First-principles data

1. Zn<sub>2</sub>PdIr<sub>2</sub>MgY<sub>3</sub> (Amm2, No. 38): r2SCAN meta-GGA unscreened plasma energy of free electrons 3.67 eV, least unscreened plasma energy over polarisations 3.23 eV, lowest plasmon 13.20 eV, plasmonic quality −ε1/ε2 at 633 nm 0.33, sunlight absorbed by an opaque piece 38 %, daylight through a 10 nm film 26 %
2. Pt<sub>3</sub>NiTa<sub>4</sub>Si<sub>4</sub> (P-43m, No. 215): DFT-LDA (remark: doubtful: it includes the strain energy of another functional's geometry) formation energy -0.36 eV per atom
3. ZnLa<sub>2</sub>N<sub>2</sub> (I4/mmm, No. 139): r2SCAN meta-GGA interband ε2 (0.5 eV) 18, interband ε2 (0.75 eV) 20, interband ε2 (1 eV) 19, interband ε2 (1.25 eV) 14, interband ε2 (1.5 eV) 8.6, interband ε2 (2 eV) 2.5
4. Al<sub>3</sub>CoTi<sub>2</sub> (P6<sub>3</sub>/mmc, No. 194): r2SCAN meta-GGA quadrupole coupling size (Co) 0.875 MHz, highest NQR line (Co) 0.187 MHz, field gradient Vzz (Al) -1.38 ×10²¹ V/m², field gradient's asymmetry (Al) 0.50, quadrupole coupling size (Al) 4.90 MHz, highest NQR line (Al) 1.41 MHz